Simulation summary

[PBE0] argutite (GeO2), F atom occupying an O lattice site neighboring an Al atom occupying a Ge lattice site: binding energy (positive if they attract) (Al_Ge(-1) + F_O(+1) → Al_Ge–F_O(0)) = 0.69 eV
[HSE06] β-Si3N4, interstitial O neighboring a Mg atom occupying a Si lattice site (remark: Mg_Si–O_i(0) can rearrange into a lower defect; Mg_Si–O_i can rearrange into a lower defect): binding energy (positive if they attract) (between neutral defects) = 1.40 eV
[HSE06] monoclinic HfO2, interstitial Cu neighboring an In atom occupying a Hf lattice site: binding energy (positive if they attract) (In_Hf(-1) + Cu_i(+3) → In_Hf–Cu_i(+2)) = 1.09 eV, binding energy (positive if they attract) (In_Hf(-1) + Cu_i(+2) → In_Hf–Cu_i(+1)) = 0.82 eV, binding energy (positive if they attract) (In_Hf(-1) + Cu_i(+1) → In_Hf–Cu_i(0)) = 0.44 eV
[PBE0] HfZrO4 (space group Pc), W atom occupying a Hf lattice site neighboring a F atom occupying an O lattice site, atomically ordered alloy: binding energy (positive if they attract) (F_O(+1) + W_Hf(+2) → F_O–W_Hf(+3)) = -0.41 eV, binding energy (positive if they attract) (F_O(+1) + W_Hf(+1) → F_O–W_Hf(+2)) = -0.24 eV, binding energy (positive if they attract) (F_O(+1) + W_Hf(0) → F_O–W_Hf(+1)) = 0.00 eV, binding energy (positive if they attract) (F_O(+1) + W_Hf(-1) → F_O–W_Hf(0)) = 0.32 eV, binding energy (positive if they attract) (F_O(+1) + W_Hf(-2) → F_O–W_Hf(-1)) = 0.62 eV